1. CsCl-type SrO: DFT-r2SCAN bulk modulus B$_0$ 102 GPa [expt.: SrO (Fm-3m): bulk modulus = 89.28 GPa (298 K, isothermal)]
2. La$_{12}$Co$_5$In (space group Immm, No. 71): PBEsol+DMFT at 600 K with a fixed double counting smaller of the magnetic-ion shares of the valence and conduction band edge states in DMFT, taken as 0 when no gap exists or a wide band sets it 0.00 %
3. AlAg (space group P-3m1, No. 164), 2 + 2 superlattice: DFT-HSE06 average DOS within approximately ±0.4 eV of the Fermi level 0.226 states/eV per atom, arithmetic mean of the Voigt and Reuss shear moduli 28.00 GPa, E$_{VRH}$ 75.73 GPa, Poisson's ratio (Voigt–Reuss–Hill average) 0.352, polycrystalline longitudinal sound velocity 4.316 km/s, transverse sound velocity v$_t$ of the polycrystalline aggregate 2.060 km/s
4. SrSnO3 (space group Imma), Sn on Sr's site, in the growth that favours it most: r²SCAN with HSE06 band edges (remark: further charges may be stable; The perfect crystal gains by a distortion that a defect or a carrier set off in another calculation, so it is probably unstable at 0 K, and these numbers are for the undistorted form) E$_{form}$ at the VBM (q = +2) -3.61 eV, E$_{form}$ at the VBM (q = +1) -1.01 eV, E$_{form}$ at the VBM (q = 0) 1.19 eV